Compound	Space group	System	Method	Result
La2Ni15Rh2	R-3m, No. 166	-	r2SCAN	nearest-neighbour Ni–Ni distance 2.39 angstrom; nearest-neighbour Rh–Rh distance 2.52 angstrom; minimum lanthanum–rhodium bond distance d_min 2.92 angstrom
YZrBi	I4/mmm	(100) surface, 4.3 Å film	SevenNet-0 (machine-learned potential)	E_surf 0.88 J/m²
CsAlSi7Te12	P1, No. 1	temperature: 300	Boltzmann equation in r2SCAN	average relative linewidth ⟨Γ/ω⟩ at 300 K from the r2SCAN phonon Boltzmann equation 8.34 %
K2ScInI4Br2	P-1, No. 2	on the lattice of Rb2ScInI4Br2	AM05	computed direct gap E_g,dir 2.057 eV
Te4As3PI4	P3m1, No. 156	+2.4% uniaxial strain along [1-100], other dimensions held	HSE06+D3(BJ)	computed direct gap E_g,dir 1.446 eV
monolayer MoSeS stacked on monolayer MoSSe	-	-	r2SCAN+rVV10	binding energy per unit area 17.6 meV/Å²; vdW gap width 3.49 angstrom; interface dipole potential step 0.0711 eV
Rb2SiF6	Fm-3m, No. 225	n-type carriers	r2SCAN + spin-orbit coupling	absolute Seebeck coefficient S(T = 900 K) at doping level N = 1e+18 cm⁻³ -557 μV/K; absolute Seebeck coefficient S(T = 900 K) at doping level N = 1e+19 cm⁻³ -360 μV/K; absolute Seebeck coefficient S(T = 900 K) at doping level N = 1e+20 cm⁻³ -174 μV/K
AgGaSn	Imm2, No. 44	Sn-119 Mossbauer data	r2SCAN	Sn isomer shift δ (vs. CaSnO3 or SnO2) 2.44 mm/s; Mössbauer quadrupole splitting of tin -0.44 mm/s; tin electric field gradient (V_zz) 4.95 ×10²¹ V/m²; Sn quadrupolar asymmetry parameter η_Q 0.67